Computed values

formula, space group, method, remark, result
Sc₅Co₄Sn, "P4/mmm, #123", r2SCAN, doubtful: it relaxed to a cell whose proportions differ from the given one's by over 8%, single-crystal elastic constant C13 63.20 GPa; single-crystal elastic constant C33 152.8 GPa; single-crystal elastic constant C44 60.00 GPa; highest spin magnetic moment among all atomic sites 1.339 Bohr magnetons; ν (Hill average) 0.246; longitudinal acoustic velocity (polycrystalline average) 5.457 km s⁻¹
YbAu₂, "P6/mmm, #191", r2SCAN, -, single-crystal elastic constant C13 40.45 GPa; single-crystal elastic constant C33 73.94 GPa; single-crystal elastic constant C44 20.58 GPa; ν (Hill average) 0.411
Sr₃Y₂Ag₂O₅Se₂, "I4/mmm, #139", PBEsol, -, single-crystal elastic constant C13 51.93 GPa; single-crystal elastic constant C33 110.2 GPa; single-crystal elastic constant C44 29.03 GPa; ν (Hill average) 0.339; longitudinal acoustic velocity (polycrystalline average) 4.604 km s⁻¹; shear sound speed (polycrystalline) 2.274 km s⁻¹
CuAuAgIn, "I-4m2, #119", HSE06, -, single-crystal elastic constant C13 101.8 GPa; single-crystal elastic constant C33 121.9 GPa; single-crystal elastic constant C44 45.39 GPa; ν (Hill average) 0.396
CsScS₂, "R-3m, #166", PBEsol, -, single-crystal elastic constant C13 28.23 GPa; single-crystal elastic constant C33 112.4 GPa; single-crystal elastic constant C44 31.17 GPa; ν (Hill average) 0.244; longitudinal acoustic velocity (polycrystalline average) 4.788 km s⁻¹; shear sound speed (polycrystalline) 2.786 km s⁻¹
Ca₂LaNbO₆, "R-3, #148", PBEsol, -, single-crystal elastic constant C13 71.96 GPa; single-crystal elastic constant C33 189.3 GPa; single-crystal elastic constant C44 56.24 GPa; ν (Hill average) 0.295; longitudinal acoustic velocity (polycrystalline average) 6.672 km s⁻¹; shear sound speed (polycrystalline) 3.596 km s⁻¹
Ga₇AlAs₇P, "R3m, #160", PBEsol, -, single-crystal elastic constant C13 34.12 GPa; single-crystal elastic constant C33 146.3 GPa; single-crystal elastic constant C44 38.69 GPa; ν (Hill average) 0.245; empirical Vickers hardness estimate 6.610 GPa; longitudinal acoustic velocity (polycrystalline average) 5.109 km s⁻¹
BGaAlP₃, "P3m1, #156", PBEsol, -, single-crystal elastic constant C13 51.73 GPa; single-crystal elastic constant C33 234.7 GPa; single-crystal elastic constant C44 52.42 GPa; ν (Hill average) 0.250; empirical Vickers hardness estimate 9.014 GPa; longitudinal acoustic velocity (polycrystalline average) 7.474 km s⁻¹
Zn₂SiO₄, "I-42m, #121", AM05, -, single-crystal elastic constant C13 91.26 GPa; single-crystal elastic constant C33 109.6 GPa; single-crystal elastic constant C44 53.04 GPa; ν (Hill average) 0.340; longitudinal acoustic velocity (polycrystalline average) 6.009 km s⁻¹; shear sound speed (polycrystalline) 2.956 km s⁻¹
AlZn₂SbO₆, "R3, #146", PBEsol, -, single-crystal elastic constant C13 124.0 GPa; single-crystal elastic constant C33 292.6 GPa; single-crystal elastic constant C44 88.09 GPa; ν (Hill average) 0.295; longitudinal acoustic velocity (polycrystalline average) 7.333 km s⁻¹; shear sound speed (polycrystalline) 3.956 km s⁻¹
Na₂InGaSe₄, "I-4, #82", PBEsol, -, single-crystal elastic constant C13 24.95 GPa; single-crystal elastic constant C33 21.84 GPa; single-crystal elastic constant C44 14.02 GPa; ν (Hill average) 0.368; longitudinal acoustic velocity (polycrystalline average) 2.991 km s⁻¹; shear sound speed (polycrystalline) 1.367 km s⁻¹
NbIrCo₂, "P4/mmm, #123", PBEsol, -, single-crystal elastic constant C13 196.5 GPa; single-crystal elastic constant C33 434.8 GPa; single-crystal elastic constant C44 202.6 GPa; free-carrier plasma energy averaged over all directions 4.697 eV; ωp (basal plane) 4.482 eV; free-carrier plasma energy in the c direction 5.099 eV
Ca3PIBr2, P4/mmm, PBEsol, -, single-crystal elastic constant C13 12.82 GPa; single-crystal elastic constant C33 96.53 GPa; single-crystal elastic constant C44 18.10 GPa; ν (Hill average) 0.238; longitudinal acoustic velocity (polycrystalline average) 4.447 km s⁻¹; shear sound speed (polycrystalline) 2.606 km s⁻¹
CsCl₃, "R-3m, #166", PBEsol, -, single-crystal elastic constant C13 1.69 GPa; single-crystal elastic constant C33 40.04 GPa; single-crystal elastic constant C44 3.22 GPa; ν (Hill average) 0.294; longitudinal acoustic velocity (polycrystalline average) 2.476 km s⁻¹; shear sound speed (polycrystalline) 1.337 km s⁻¹
Pt₃Ni₂Au, "P4/mmm, #123", PBEsol, -, single-crystal elastic constant C13 201.8 GPa; single-crystal elastic constant C33 284.9 GPa; single-crystal elastic constant C44 84.89 GPa; highest spin magnetic moment among all atomic sites 0.712 Bohr magnetons; ν (Hill average) 0.358; longitudinal acoustic velocity (polycrystalline average) 4.361 km s⁻¹
KNaZnTe2, I-4m2, WC, -, single-crystal elastic constant C13 9.57 GPa; single-crystal elastic constant C33 35.36 GPa; single-crystal elastic constant C44 2.39 GPa; ν (Hill average) 0.349; longitudinal acoustic velocity (polycrystalline average) 2.589 km s⁻¹; shear sound speed (polycrystalline) 1.248 km s⁻¹
ZrIr₂Ga, "I4/mmm, #139", PBEsol, -, single-crystal elastic constant C13 191.3 GPa; single-crystal elastic constant C33 326.2 GPa; single-crystal elastic constant C44 94.21 GPa; free-carrier plasma energy averaged over all directions 5.517 eV; ωp (basal plane) 2.716 eV; free-carrier plasma energy in the c direction 8.749 eV
LiCuAl2Se4, I-4, PBEsol, -, single-crystal elastic constant C13 46.41 GPa; single-crystal elastic constant C33 75.37 GPa; single-crystal elastic constant C44 30.89 GPa; ν (Hill average) 0.318; longitudinal acoustic velocity (polycrystalline average) 4.525 km s⁻¹; shear sound speed (polycrystalline) 2.336 km s⁻¹
CrPd₄, "I4/m, #87", PBEsol, not the ground state, single-crystal elastic constant C13 163.2 GPa; single-crystal elastic constant C33 230.9 GPa; single-crystal elastic constant C44 88.59 GPa; highest spin magnetic moment among all atomic sites 2.874 Bohr magnetons; ν (Hill average) 0.349; longitudinal acoustic velocity (polycrystalline average) 4.939 km s⁻¹
LiScSTe, "P3m1, #156", HISS, -, single-crystal elastic constant C13 26.08 GPa; single-crystal elastic constant C33 74.37 GPa; single-crystal elastic constant C44 8.46 GPa; ν (Hill average) 0.328
TaTi₃O₈, "R-3, #148", PBEsol, -, single-crystal elastic constant C13 210.7 GPa; single-crystal elastic constant C33 300.8 GPa; single-crystal elastic constant C44 99.51 GPa; highest spin magnetic moment among all atomic sites 0.165 Bohr magnetons; ν (Hill average) 0.348; longitudinal acoustic velocity (polycrystalline average) 7.623 km s⁻¹
RbKNaSb, "P-3m1, #164", r2SCAN, -, single-crystal elastic constant C13 6.74 GPa; single-crystal elastic constant C33 24.94 GPa; single-crystal elastic constant C44 7.86 GPa; ν (Hill average) 0.231; longitudinal acoustic velocity (polycrystalline average) 3.104 km s⁻¹; shear sound speed (polycrystalline) 1.836 km s⁻¹
Li2BeSnS4, I-4, PBEsol, -, single-crystal elastic constant C13 40.64 GPa; single-crystal elastic constant C33 62.88 GPa; single-crystal elastic constant C44 33.58 GPa; ν (Hill average) 0.297; longitudinal acoustic velocity (polycrystalline average) 5.101 km s⁻¹; shear sound speed (polycrystalline) 2.743 km s⁻¹
Rb₂ZnSnTe₄, "I-42m, #121", PBEsol, -, single-crystal elastic constant C13 8.16 GPa; single-crystal elastic constant C33 48.37 GPa; single-crystal elastic constant C44 7.95 GPa; ν (Hill average) 0.269; longitudinal acoustic velocity (polycrystalline average) 2.460 km s⁻¹; shear sound speed (polycrystalline) 1.382 km s⁻¹
Sc₂Se₃, "R-3c, #167", PBEsol, -, single-crystal elastic constant C13 54.92 GPa; single-crystal elastic constant C33 113.1 GPa; single-crystal elastic constant C44 37.89 GPa; ν (Hill average) 0.317; longitudinal acoustic velocity (polycrystalline average) 4.898 km s⁻¹; shear sound speed (polycrystalline) 2.533 km s⁻¹